Computed values

ScInN2 (scandium indium nitride) in R-3m by PET-OMAD-S (machine-learned potential) → unit cell volume (hexagonal axes, 24 atoms) 284.3 Å³
MnScIrO6 (manganese scandium iridium oxide) in P-31c by r²SCAN+U → volume of the unit cell (18 atoms) 187.6 Å³, volume per atom 10.42 Å³